DFT results

Crystal  Space group  Functional  Remark  Result
TiReS2Se2  No. 156  rev-vdW-DF2  -  total magnetic moment per formula unit 0.26 μB
calcium lanthanum thorium arsenide (CaLa2ThAs4)  No. 123  r²SCAN  -  total spin moment per formula unit 0.00 μB
magnesium niobium nitride (Mg2NbN3)  No. 14  r²SCAN  -  magnetic moment 0.00 μB/formula unit
Mn2Co2Ni2SnGe  P-4m2  r²SCAN  -  magnetic moment per formula unit 11.93 μB
potassium bismuth manganese telluride (K2Bi2MnTe5)  No. 8  r²SCAN  -  net magnetic moment 0.00 μB per formula unit
Mn2P2As3Br3  No. 157  vdW-DF-cx  another spin order may be lower  net moment per formula unit 8.75 μB
Li8GdAg intermetallic  No. 123  r²SCAN  -  magnetic moment 0.00 μB per formula unit
Fe3Co3Pd4 intermetallic  No. 156  vdW-DF2  another spin order may be lower  total magnetic moment per formula unit 14.06 μB
Fe2GeO5  No. 15  r2SCAN+U  -  net moment per formula unit 0.00 μB
bismuth magnesium iridium oxide (BiMg2IrO8)  No. 65  r²SCAN  -  magnetic moment 0.00 μB per formula unit
YScMg14 intermetallic  No. 38  r²SCAN  -  net moment 0.00 μB/formula unit
manganese hexafluorotitanate  No. 225  r2SCAN+SOC  other calculations of this phase find no net moment  net magnetic moment 5.00 μB/formula unit
potassium yttrium zinc phosphide (KYZn4P4)  No. 164  r2SCAN+rVV10  -  net magnetisation 0.00 μB per formula unit
Ca3YSn8P8  R-3m  r²SCAN  -  magnetic moment 0.00 μB/formula unit
Fe8Al intermetallic  No. 139  optB88-vdW  -  total spin moment 15.36 μB per formula unit
Pt2Cu  P63/mmc  r²SCAN  -  net magnetisation per formula unit 0.00 μ_B
Mn2Sn intermetallic  No. 189  SCAN+rVV10  another spin order may be lower  net moment 6.85 μB/formula unit
magnesium nickel phosphide (MgNi2P)  No. 62  r²SCAN  -  total magnetic moment 0.00 μB/formula unit
Mn(SO4)(SeO3)  P-3  r2SCAN+rVV10  -  total spin moment 0.00 μB/formula unit
MgIn2N2  R-3m  r2SCAN+rVV10  -  net moment 0.00 μB/formula unit
Ta4S  P4/nmm  r2SCAN+D4  -  total spin moment 0.00 μB/formula unit
yttrium palladium ruthenium oxide (YPdRuO5)  No. 14  HSE06  -  total magnetic moment per formula unit 0.00 μB
Ag2CuVO4  Cc  r²SCAN  -  total spin moment per formula unit 0.00 μB
Ti5InGaC3  R3m  PBEsol  -  total magnetic moment 0.00 μB/formula unit